DFT results

With PET-OMat-S (machine-learned potential), we obtain for Pb4GeS2Se3 in No. 166 a unit cell volume (hexagonal axes, 30 atoms) of 819.6 Å³.
Calculations on Lu3AsS2 in No. 164 with DFT (PBEsol) yield a volume of the unit cell (6 atoms) of 118.9 Å³.
Calculations on LaPt in Cmcm with r2SCAN meta-GGA yield a unit cell volume (Z = 4) of 202.4 Å³.
With SOGGA, we obtain for CeHg in No. 221 a unit cell volume (2 atoms) of 51.70 Å³.